Simulation summary

compound & symmetry & method & remark & result \\
\hline
non-crystalline In0.48Zn0.26Zr0.26O1.5 & - & r2SCAN+rVV10 & a learned potential made the glass & density ρ 6.11 g/cc \\
NbMn2Rh3 & P-6m2, no. 187 & r2SCAN & - & density ρ 9.70 g/cc; E_hull (compound itself excluded from the hull) 166 meV per atom; cohesive energy 5.17 eV atom⁻¹; Fermi-level density of states 0.66 per eV per atom \\
ordered SbN2Se0.5S1.5 & Cm, no. 8 & r2SCAN+D3(BJ) & - & density ρ 3.357 g/cc; mean nearest-neighbor separation 2.023 angstrom; length of lattice vector a 19.83 angstrom; b lattice parameter 3.722 angstrom; unit-cell edge length c 6.502 angstrom; conventional-cell β 101.8 degrees \\
LuHfVB6 & Pbam, no. 55 & HSE06 & - & density ρ 8.98 g/cc; E_hull (compound itself excluded from the hull) -5 meV per atom \\
In2WN4 & Cmcm, no. 63 & r2SCAN & - & density ρ 8.10 g/cc; E_hull (compound itself excluded from the hull) 103 meV per atom; cohesive energy 4.72 eV atom⁻¹ \\
non-crystalline Hf0.57Nb0.43O2.215 & - & r2SCAN+rVV10 & a learned potential made the glass & density ρ 7.068 g/cc; elastic modulus 117.798 GPa; avg. CN of cations 6.116; mean bond length 2.059 angstrom; per-atom formation energy -3.314 eV atom⁻¹ \\
Ba4BiTaO8 & Cmmm, no. 65 & r2SCAN & - & density ρ 7.128 g/cc; mean nearest-neighbor separation 2.233 angstrom; length of lattice vector a 6.038 angstrom; b lattice parameter 13.48 angstrom; unit-cell edge length c 6.112 angstrom; Ta-site bond length averaged over the 6 nearest neighbours 1.995 angstrom \\
TbCu4In & F-43m, no. 216 & r2SCAN & - & density ρ 9.47 g/cc; E_hull (compound itself excluded from the hull) -28 meV per atom; Fermi-level density of states 0.04 per eV per atom \\
SrLaAuO3 & Cmcm & r2SCAN & elastically unstable & density ρ 6.84 g/cc \\
Ni5SbP & P4/mmm & r2SCAN & - & density ρ 8.70 g/cc \\
non-crystalline Zr0.74La0.26O1.87 & - & r2SCAN+rVV10 & a learned potential made the glass & density ρ 5.649 g/cc; elastic modulus 116.857 GPa; avg. CN of cations 6.552; mean bond length 2.232 angstrom; per-atom formation energy -3.699 eV atom⁻¹ \\
Mg2LaNbO6 & R3, no. 146 & r2SCAN & - & density ρ 5.216 g/cc; mean nearest-neighbor separation 2.020 angstrom; length of lattice vector a 5.389 angstrom; unit-cell edge length c 14.30 angstrom; La-site bond length averaged over the 6 nearest neighbours 2.490 angstrom \\